First-principles data

Within r2SCAN, Mo3O7F2 [Ama2, no. 40] is found to have a plasma energy (minimum over polarisation directions) of 2.41 eV, an intermediate-to-maximum principal plasma frequency ratio of 0.69, a solar absorptance of a flat surface of 51 %, a daylight transmittance at a film thickness of 200 nm of 13 %, a negative of the ratio of the real to the imaginary part of the permittivity at 555 nm of 0.00 and a reflectance at 555 nm of 11 %.
Within r²SCAN+rVV10, In3SeS3 [R3m] is found to have a plasma energy (minimum over polarisation directions) of 1.07 eV, an intermediate-to-maximum principal plasma frequency ratio of 1, a solar absorptance of a flat surface of 62 %, a daylight transmittance at a film thickness of 200 nm of 14 %, a negative of the ratio of the real to the imaginary part of the permittivity at 555 nm of 0.00 and a reflectance at 555 nm of 19 %.
Within r2SCAN, Cu4ZnS5 [P3m1, no. 156] is found to have a plasma energy (minimum over polarisation directions) of 1.10 eV, an intermediate-to-maximum principal plasma frequency ratio of 1, a solar absorptance of a flat surface of 61 %, a daylight transmittance at a film thickness of 200 nm of 7 %, a negative of the ratio of the real to the imaginary part of the permittivity at 555 nm of 0.00 and a reflectance at 555 nm of 17 %.
PbCuOSe [I4/mmm, no. 139] was studied in r2SCAN, where its plasma energy (minimum over polarisation directions) equals 0.66 eV, its intermediate-to-maximum principal plasma frequency ratio equals 1, its solar absorptance of a flat surface equals 63 %, its negative of the ratio of the real to the imaginary part of the permittivity at 555 nm equals 0.00 and its reflectance at 555 nm equals 26 %.
Within r2SCAN, NaZrSe2 [R-3m] is found to have a plasma energy (minimum over polarisation directions) of 1.19 eV, an intermediate-to-maximum principal plasma frequency ratio of 1, a solar absorptance of a flat surface of 64 %, a daylight transmittance at a film thickness of 200 nm of 8 %, a negative of the ratio of the real to the imaginary part of the permittivity at 555 nm of 0.00 and a reflectance at 555 nm of 27 %.
Ho5S7 [C2/m, no. 12] (wavelength: 633, thickness: 10) was studied in PBEsol, where its plasma energy (minimum over polarisation directions) equals 1.04 eV, its intermediate-to-maximum principal plasma frequency ratio equals 0.49, its optical transmission window width above the lowest-energy plasmon equals 0.04 eV, its reflectance at 633 nm equals 19 %, its negative of the ratio of the real to the imaginary part of the permittivity at 633 nm equals 0.00 and its L* equals 53.